DFT results

With r²SCAN+rVV10, we obtain for Sb3Te (Cmcm) a computed Eg of 0.00 eV.

Calculations on Al2CoFe4 (R-3m) with DFT-r2SCAN yield a shear modulus G of 79.9 GPa, a Young's modulus of 205 GPa, a Poisson's ratio ν of 0.28, a crystallographic density Dx of 6.66 g cm⁻³, an inverse volume compressibility of 156 GPa and a universal anisotropy index A^U of 1.7.

With DFT-r2SCAN, we obtain for Mn2IrSi (I-4m2) a volume-normalised absorption cross-section of a small spherical particle in water over 400–700 nm of 10 μm²/μm³ and a volume-normalised absorption cross-section of a small spherical particle in water over 700–1350 nm of 3.9 μm²/μm³.

Calculations on Ba2MnTaO6 (I4/mmm) (at 600 K) with r²SCAN+U yield a percentage ratio of third-order to harmonic forces under classical thermal sampling of 21, a percentage contribution of four-phonon processes to the scattering of heat-carrying phonons of 13 and a coherence contribution to lattice thermal conductivity in percent of 14.

Calculations on LiNiAcF6 (P312) with r²SCAN+U yield a valence-band effective DOS at 300 K of 1.4e+21 cm^-3, a spacing between the uppermost valence band and the next one of like spin of 0.00 eV and an energy separation between the spin-up and spin-down valence-band maxima of 0.15 eV.

Calculations on TiSr2O3F2 (P4/nmm) with DFT-r2SCAN yield an ab-plane hole mass of 1.0 m_e.

Calculations on IrRhNbTi (I-4m2) with DFT-r2SCAN yield an EFG Vzz (Ti) of 0.43 ×10²¹ V/m², a Ti-site field-gradient asymmetry parameter of 0.00, an unsigned quadrupole coupling constant (QCC) of Ti of 2.58 MHz, a highest pure quadrupole resonance frequency of titanium of 0.552 MHz, an EFG Vzz (Nb) of -1.03 ×10²¹ V/m² and a Nb-site field-gradient asymmetry parameter of 0.00.

With DFT-r2SCAN, we obtain for GaTi4N3 (P63/mmc) a mean Ga on-site force constant of 103 N/m, a mean Ti on-site force constant of 252 N/m and a mean N on-site force constant of 259 N/m.